Q: What does PBEsol give for CaGa2GeO6 (R-3, No. 148)?
A: The volume of the conventional unit cell (hexagonal axes, Z = 3) is 360.6 Å³ and the volume per atom is 12.02 Å³.

Q: What does PET-OMat-S (machine-learned potential) give for MnP-type NiSi (Pnma)?
A: The unit cell volume is 96.96 Å³ and the number of formula units Z is 4.